At the PBEsol level, ScZr4Ti3Fe16 [P-43m] shows a unit cell volume of 316.6 Å³ and a number of atoms in the cell of 24.

At the r2SCAN-L level, LiZrCoSi [No. 216] shows a unit cell volume of 210.7 Å³, a number of atoms in the cell of 16 and a volume per atom of 13.17 Å³.

At the HSE06 level, ZnAlSbTe [No. 160] shows a unit cell volume (hexagonal axes) of 350.3 Å³, a number of atoms in the cell of 12 and a volume per atom of 29.19 Å³.

According to r2SCAN, Be<sub>2</sub>ZnCdTe<sub>4</sub> [No. 6] has a unit cell volume of 215.0 Å³ and a number of formula units Z of 1.

At the r2SCAN+U level, RbPbNpCl<sub>6</sub> [No. 163] shows a unit cell volume (Z = 2) of 658.8 Å³ and a volume per atom of 36.60 Å³.

According to r2SCAN, magnesium hexafluorogermanate (MgGeF<sub>6</sub>) [No. 148] has a unit cell volume (hexagonal axes) of 284.9 Å³ and a number of atoms in the cell of 24.

According to r2SCAN+rVV10, potassium metatitanate (K<sub>2</sub>TiO<sub>3</sub>) [No. 36] has a unit cell volume of 449.3 Å³, a number of formula units Z of 4 and a volume per atom of 18.72 Å³.

At the AM05 level, LaAgSb<sub>2</sub> [No. 129] shows a unit cell volume of 204.2 Å³ and a number of formula units Z of 2.

According to PBEsol, Fe<sub>7</sub>Mn [No. 187] has a unit cell volume of 78.85 Å³ and a number of formula units Z of 1.

According to rSCAN, magnesium oxide (MgO) has a unit cell volume of 73.40 Å³ and a number of formula units Z of 4.

According to PBEsol, C40 vanadium disilicide has a unit cell volume (9 atoms) of 112.9 Å³.

According to PET-OMat-S (machine-learned potential), IrPt2B2 [C2/m] has a unit cell volume of 247.4 Å³, a number of formula units Z of 4 and a volume per atom of 12.37 Å³.